Computed values

Compound; Space group; Case; Method; Result
CuCsS₄; P2₁2₁2₁; -; r2SCAN+rVV10; "phonon contribution to the Helmholtz free energy (T = 50 K) 35 meV per atom; phonon contribution to the Helmholtz free energy (T = 100 K) 30 meV per atom; phonon contribution to the Helmholtz free energy (T = 200 K) 9 meV per atom; phonon contribution to the Helmholtz free energy (T = 298 K) -22 meV per atom; phonon contribution to the Helmholtz free energy (T = 600 K) -159 meV per atom; phonon contribution to the Helmholtz free energy (T = 1000 K) -399 meV per atom"
(101̄0)-oriented GaTi₂C MAX phase surface; -; top layer Ti₂Ga, then 2 C; r2SCAN meta-GGA; "outward displacement of the outermost Ti atoms relative to the slab centre -0.19 Å; outward displacement of the outermost Ga atoms relative to the slab centre -0.45 Å"